Simulation summary

## CoRuP₄ [#10]
DFT (r2SCAN) results
R(450 nm): 45 %
R(550 nm): 43 %
R(633 nm): 43 %
R(650 nm): 43 %

## Ca3MgAu6Ge4 [Imm2]
DFT (r2SCAN) results
R(450 nm): 53 %
R(550 nm): 50 %
R(633 nm): 50 %
R(650 nm): 50 %

## LaNiRhSnAs [P4/nmm]
DFT (r2SCAN) results
R(450 nm): 47 %
R(550 nm): 50 %
R(633 nm): 52 %
R(650 nm): 52 %

## BaMg₂Ag₄Al [#166]
DFT (r2SCAN) results
R(450 nm): 71 %
R(550 nm): 59 %
R(633 nm): 57 %
R(650 nm): 60 %

## Ra₂BiIrO₆ [#225]
DFT (r2SCAN) results
R(450 nm): 32 %
R(550 nm): 27 %
R(633 nm): 23 %
R(650 nm): 22 %

## MnPt2Au [P4/mmm]
DFT (r2SCAN) results
R(450 nm): 63 %
R(550 nm): 63 %
R(633 nm): 60 %
R(650 nm): 59 %

## Sn3GeTe4 [P4/mmm]
r2SCAN+rVV10 results
R(450 nm): 76 %
R(550 nm): 73 %
R(633 nm): 78 %
R(650 nm): 78 %

## La₂Cu₃AgSn₄ [#115]
DFT (r2SCAN) results
R(450 nm): 50 %
R(550 nm): 53 %
R(633 nm): 54 %
R(650 nm): 55 %

## Ca3Ga2Ge4 [C2/m]
DFT (r2SCAN) results
R(450 nm): 53 %
R(550 nm): 52 %
R(633 nm): 51 %
R(650 nm): 51 %

## Ba₃Rh₄In₄ [#217]
DFT (r2SCAN) results
R(450 nm): 48 %
R(550 nm): 42 %
R(633 nm): 48 %
R(650 nm): 51 %

## La₂RuPt₃Ge₄ [#115]
DFT (r2SCAN) results
R(450 nm): 48 %
R(550 nm): 49 %
R(633 nm): 50 %
R(650 nm): 51 %

## copper(I) phosphate [#215]
DFT (r2SCAN) results
R(450 nm): 14 %
R(550 nm): 15 %
R(633 nm): 14 %
R(650 nm): 14 %

## FeRh₂Zn [#123]
DFT (r2SCAN) results
R(450 nm): 61 %
R(550 nm): 59 %
R(633 nm): 54 %
R(650 nm): 54 %

## titanium monosulfide [#187]
DFT (r2SCAN) results
R(450 nm): 51 %
R(550 nm): 48 %
R(633 nm): 48 %
R(650 nm): 48 %

## ScNbPt₆ [#123]
DFT (r2SCAN) results
R(450 nm): 62 %
R(550 nm): 61 %
R(633 nm): 60 %
R(650 nm): 60 %

## CaCo₂CP [#63]
DFT (r2SCAN) results
R(450 nm): 53 %
R(550 nm): 49 %
R(633 nm): 49 %
R(650 nm): 49 %

## HfZr₂Se₄ [#12]
DFT (r2SCAN) results
R(450 nm): 28 %
R(550 nm): 24 %
R(633 nm): 35 %
R(650 nm): 40 %

## SrMgAg₂Au₄ [#166]
DFT (r2SCAN) results
R(450 nm): 63 %
R(550 nm): 74 %
R(633 nm): 75 %
R(650 nm): 75 %

## SrAu₆Ga [#166]
DFT (r2SCAN) results
R(450 nm): 60 %
R(550 nm): 65 %
R(633 nm): 65 %
R(650 nm): 66 %

## Sr₂LaZn₂ [#127]
DFT (r2SCAN) results
R(450 nm): 49 %
R(550 nm): 63 %
R(633 nm): 61 %
R(650 nm): 60 %

## SrCa₂Ir [#63]
DFT (r2SCAN) results
R(450 nm): 46 %
R(550 nm): 50 %
R(633 nm): 52 %
R(650 nm): 52 %

## Sr₂Pt₃AgSb₄ [#115]
DFT (r2SCAN) results
R(450 nm): 37 %
R(550 nm): 36 %
R(633 nm): 49 %
R(650 nm): 52 %

## Mg₆Rh [#63]
DFT (r2SCAN) results
R(450 nm): 70 %
R(550 nm): 67 %
R(633 nm): 68 %
R(650 nm): 69 %

## ScZr2 [P6/mmm]
DFT (r2SCAN) results
R(450 nm): 64 %
R(550 nm): 54 %
R(633 nm): 52 %
R(650 nm): 52 %

## Rh₂Au₃Zn₄ [#164]
DFT (r2SCAN) results
R(450 nm): 43 %
R(550 nm): 51 %
R(633 nm): 61 %
R(650 nm): 62 %

## V₄Al₅ [#139]
DFT (r2SCAN) results
R(450 nm): 55 %
R(550 nm): 56 %
R(633 nm): 53 %
R(650 nm): 52 %

## La2Pd4SnGe3 [P-4m2]
DFT (r2SCAN) results
R(450 nm): 36 %
R(550 nm): 51 %
R(633 nm): 53 %
R(650 nm): 55 %

## Sc₅Au₂Sb [#140]
DFT (r2SCAN) results
R(450 nm): 35 %
R(550 nm): 45 %
R(633 nm): 51 %
R(650 nm): 51 %

## Sn₃SeS₂ [#164]
r2SCAN+rVV10 results
R(450 nm): 63 %
R(550 nm): 58 %
R(633 nm): 56 %
R(650 nm): 55 %

## La2Ni4Ga5 [Fmmm]
DFT (r2SCAN) results
R(450 nm): 47 %
R(550 nm): 50 %
R(633 nm): 49 %
R(650 nm): 50 %

## Sc₃Rh₃GeAs₂ [#189]
DFT (r2SCAN) results
R(450 nm): 45 %
R(550 nm): 43 %
R(633 nm): 42 %
R(650 nm): 43 %

## SrAg₆In₄ [#174]
DFT (r2SCAN) results
R(450 nm): 64 %
R(550 nm): 62 %
R(633 nm): 76 %
R(650 nm): 77 %